| crystal | symmetry | theory | volume of the unit cell (8 atoms) [Å³] |
|---|---|---|---|
| sodium hydrogen fluoride | Pnnm | GGA-PBEsol | 89.41 |